DFT results

| formula | space group | theory | result |
|---|---|---|---|
| ZrVAg | P4/nmm | AM05 | unit cell volume (6 atoms) 103.4 Å³ |
| zincblende indium monoarsenide | F-43m, no. 216 | PBE+D3 | unit cell volume (8 atoms) 235.6 Å³; volume per atom 29.44 Å³ |
| PdIrSi<sub>2</sub> | Pmc2<sub>1</sub>, no. 26 | r²SCAN+rVV10 | cell volume V 115.2 Å³; number of atoms in the cell 8; volume per atom 14.40 Å³ |
| RuTiBa<sub>2</sub>O<sub>6</sub> | P4/mmm, no. 123 | MACE-MPA-0 (machine-learned potential) | volume of the conventional unit cell (10 atoms) 133.0 Å³ |
| Co<sub>4</sub>GeSi<sub>3</sub> | R3, no. 146 | DFT-PBEsol | cell volume V (hexagonal axes) 263.3 Å³; number of formula units Z 3; volume per atom 10.97 Å³ |
| sodium perchlorate | I4<sub>1</sub>/a, no. 88 | DFT-r2SCAN | cell volume V 297.4 Å³; number of formula units Z 4; volume per atom 12.39 Å³ |
| C2H4LiO5P | P21/c | r²SCAN+rVV10 | volume of the unit cell (Z = 4) 487.8 Å³ |
| Zn<sub>2</sub>MgSi<sub>3</sub>N<sub>6</sub> | Cm, no. 8 | PET-OMat-S+D3(BJ) (machine-learned potential) | cell volume 253.6 Å³; number of atoms in the cell 24 |
| Zn3S2Se | Cm | MACE-MPA-0 (machine-learned potential) | cell volume V 514.0 Å³; number of formula units Z 4 |
| Mn4FeGe3 | P-31m | DFT-r2SCAN | unit cell volume (Z = 2) 221.8 Å³; volume per atom 13.86 Å³ |
| LaZnAl | Ima2 | DFT-PBEsol | unit cell volume 266.6 Å³; number of formula units Z 4; volume per atom 22.22 Å³ |
| monoclinic KO<sub>3</sub>Cl | - | DFT-r2SCAN | volume of the conventional unit cell (10 atoms) 170.3 Å³; volume per atom 17.03 Å³ |
| CoInO<sub>3</sub> | Pm-3m, no. 221 | SevenNet-l3i5 (machine-learned potential) | unit cell volume 51.05 Å³; number of atoms in the cell 5 |
| NbTaTi<sub>10</sub> | C2/m, no. 12 | DFT-r2SCAN | cell volume V 418.9 Å³; number of formula units Z 2; volume per atom 17.45 Å³ |
| zinc orthogermanate | Pbam, no. 55 | PET-MAD-S 1.6+D3(BJ) (machine-learned potential) | volume of the conventional unit cell 135.8 Å³; number of formula units Z 2 |
| MoZrSi<sub>2</sub>C<sub>4</sub> | P3m1, no. 156 | DFT-PBEsol | conventional cell volume 98.50 Å³; number of atoms in the cell 8 |